First-principles data

LaLuAl₂O₆ (P3̄m1, no. 164) | MACE-MPA-0 (machine-learned potential) | conventional cell volume 124.8 Å³ | number of atoms in the cell 10
SbBAs₂ (P3̄m1, no. 164) | LDA | conventional cell volume (Z = 2) 151.3 Å³
Sc₂CuAg₂ (I4/mmm, no. 139) | GGA-PBEsol | cell volume V (Z = 2) 175.1 Å³
Ru₈B₇P (Amm2, no. 38) | r²SCAN | unit cell volume 335.4 Å³ | number of formula units Z 2
Cu₂ICl (I4̄2d, no. 122) | r2SCAN+rVV10 | unit cell volume 361.3 Å³ | number of formula units Z 4 | volume per atom 22.58 Å³
SnWO₅ (Pmc2₁, no. 26) | r²SCAN | unit-cell volume 184.4 Å³ | number of atoms in the cell 14
Y₃TeS₂ (P3̄m1, no. 164) | r2SCAN+SOC | unit-cell volume (Z = 1) 142.0 Å³ | volume per atom 23.67 Å³
vysotskite (palladium sulfide) | r²SCAN | unit cell volume 278.1 Å³ | number of formula units Z 8